Simulation summary

With r2SCAN meta-GGA, we obtain for Rb3Au3Sb2 (R-3m) a computed Eg of 1.38 eV. With DFT (PBEsol), we obtain for LaGdO3 (P3m1) a computed Eg of 3.30 eV. Experiment gives RhBe2 (phase not stated) a band gap of 0 eV (a metal, no gap). With DFT (PBEsol), we obtain for RhBe2 (I4/mmm) a computed Eg of 0.00 eV. With r2SCAN meta-GGA, we obtain for CaPd2Ga intermetallic (Fm-3m) a computed Eg of 0.00 eV.